DFT results

According to HSE06, AgNa2KBr4 [P4/mmm, tetragonal] has a computed direct gap E_g^dir of 3.79 eV.
At the PBEsol with the coupling to phonons level, AlBe2La [R3m, rhombohedral] shows a linear specific heat coefficient of 6.02 mJ/(mol K²).
At the r2SCAN level, Hg2AgTe2I [Cmc2_1, orthorhombic] shows a volume per atom of 35.9 Å³/atom.
According to r2SCAN+rVV10, Cu2Ga2Te3S [Pc] has a net spin moment of 0.00 μ_B/atom.